First-principles data

Q: What does r2SCAN+rVV10 shifted to the HSE06 gap give for Al2TeSe4 (I4/m)?
A: The refractive index n (λ → ∞) is 2.86, the optical dielectric constant is 8.18, the index of refraction at 589 nm is 3.24, the Δn (long-wavelength limit) is 0.682, the birefringence (λ = 589 nm) is 1.043 and the photon energy hν at the 1 per micron onset of direct absorption is 2.58 eV.

Q: What does r2SCAN+rVV10 shifted to the HSE06 gap give for C18H18CuN8O16 (P-1)?
A: The refractive index n (λ → ∞) is 1.85, the optical dielectric constant is 3.41, the index of refraction at 589 nm is 1.95, the Δn (long-wavelength limit) is 0.487, the birefringence (λ = 589 nm) is 0.614 and the Abbe no. is 9.4.

Q: What does r2SCAN shifted to the HSE06 gap give for Ce5Gd2O13 (R3m)?
A: The refractive index n (λ → ∞) is 2.29, the optical dielectric constant is 5.25, the index of refraction at 589 nm is 2.41, the Δn (long-wavelength limit) is 0.008, the birefringence (λ = 589 nm) is 0.004 and the Abbe no. is 13.

Task: estimate the r2SCAN+rVV10 shifted to the HSE06 gap result for monoclinic TeOF$_{2}$ (P2$_{1}$).
Answer: refractive index n (λ → ∞) 1.82, optical dielectric constant 3.33, index of refraction at 589 nm 1.86, Δn (long-wavelength limit) 0.011, birefringence (λ = 589 nm) 0.013 and Abbe no. 34